Ge3C2 (Imm2), (110) surface, 11.4 Å film / HISS+SOC / calculated smallest direct gap: 0.773 eV
trigonal bismuth tellurobromide (P3m1) / r²SCAN+rVV10 shifted to the HSE06 gap / refractive index at long wavelengths: 3.14 / electronic permittivity: 9.83 / refractive index at 589 nm: 3.83 / birefringence at long wavelengths: 0.271 / birefringence at 589 nm: 0.556 / onset of direct absorption at 1 per μm: 1.94 eV
rock-salt lead selenide, negative charge carriers (e⁻) / PBEsol on HSE06 bands + SOC (remark: The mobility isn't shown to be converged with the carriers' mesh of wavevectors; HSE06's gap is hardly wider than PBEsol's, or is narrower, as it can be where PBEsol inverts the bands. The scattering would then be that of the wrong states, so the values are doubtful) / effective density of states at 300 K: 0.31 ×10¹⁹ per cm³ / modelled Seebeck coefficient at 1e18 per cm3 at 300 K: -310 μV/K / modelled highest power factor at 300 K: 44 μW/(cm K²) / electronic permittivity: 21.6 / static permittivity: 185.3 / highest phonon energy: 18 meV
orthorhombic Rb₂CuTaSe₄ (Fddd), substitutional W on the Ta site (WTa) / DFT-HSE06 / transition level above valence band (+1/0): 1.48 eV / transition level below conduction band (+1/0): 1.43 eV / transition level above valence band (0/-1): 2.55 eV / transition level below conduction band (0/-1): 0.35 eV
tetragonal CaMgBi₂ (P4/nmm) / r²SCAN+rVV10 / wavelength (dip in reflectance): 720 nm / reflectance (dip in reflectance): 26 %
trigonal Pb₂MgI₆ (P-31m) / HSE06+D3 / volume: 41.7 Å³/atom
Mg3BN3 (P4/mmm) / DFT-HSE06 / calculated band gap: 1.36 eV
orthorhombic Cu₂Ni (Cmcm) / PBEsol+DMFT / largest lasting moment of a d shell in the paramagnet: 0.172 μB / largest instantaneous moment of a d shell: 0.974 μB / mass enhancement of the quasiparticles: 1.558
La3Sc2Zn3 (Immm) / DFT-r2SCAN (remark: metallic, and in good metals electrons carry most of the heat) / bulk over shear modulus: 1.86 / longitudinal sound speed: 3.85 km/s / transverse sound speed: 2.15 km/s / mean sound speed: 2.40 km/s / Debye temperature: 241 K / minimum lattice thermal conductivity: 0.52 W/(m K)
Ca5Al2P6 (Pbam) / DFT-r2SCAN / highest polar longitudinal frequency: 431 cm-1
monoclinic Te₄S (C2), temperature: 300, bands: hse06, carriers: electrons, doping: 19 / strained cells' stresses (r²SCAN+rVV10) / longitudinal modulus, as AMSET was given it: 37 GPa
MgZn (Cmcm) / DFT-r2SCAN / resistivity times mean free path along worst axis: 14.6 ×10⁻¹⁶ Ω m²